At the HSE level, Si on Ga's site next to a vacancy of P in zinc-blende GaP (F-43m) (remark: Si_Ga–v_P can rearrange into a lower defect; shallow levels aren't counted) shows a highest charge state in which the defect is stable of 2 e and a minimum stable charge of -1 e.
According to HSE, the (Ga_Si + N_O) complex in alpha-quartz SiO₂ (remark: the host may rearrange around Ga_Si–N_O(+3); Ga_Si–N_O(+3) may not be converged; shallow levels aren't counted) has a highest charge state in which the defect is stable of 3 e.
According to HSE, B on Ga's site next to a vacancy of Ga in wurtzite GaN (P63mc) (remark: B_Ga–v_Ga(+2) can rearrange into a lower defect; the host may rearrange around B_Ga–v_Ga(+2); B_Ga–v_Ga can rearrange into a lower defect; shallow levels aren't counted) has a highest charge state in which the defect is stable of 2 e.
At the HSE level, the (P_Si + Fᵢ) complex in 4H-SiC (remark: shallow levels aren't counted) shows a highest charge state in which the defect is stable of 2 e and a minimum stable charge of 0 e.
According to HSE, the (N_O + v_Sc) complex in cubic Sc₂O₃ (remark: shallow levels aren't counted) has a highest charge state in which the defect is stable of 4 e and a minimum stable charge of -4 e.
At the HSE level, the (Ga_Si + Fᵢ) complex in zinc blende Si₀.₅Ge₀.₅ (an ordered alloy) (remark: Ga_Si–F_i(0) can rearrange into a lower defect; Ga_Si–F_i can rearrange into a lower defect; shallow levels aren't counted) shows a highest charge state in which the defect is stable of 0 e.
At the HSE level, the (Cl_O + N_O) complex in cuprite (Cu₂O) (remark: Cl_O–N_O can rearrange into a lower defect; shallow levels aren't counted) shows a highest charge state in which the defect is stable of 1 e.
According to HSE, the (Mg_Hf + Hᵢ) complex in HfO₂ (Pca2₁) (remark: the host may rearrange around Mg_Hf–H_i(+2); a lower state of Mg_Hf–H_i(+2) may be missing; shallow levels aren't counted) has a highest charge state in which the defect is stable of 2 e.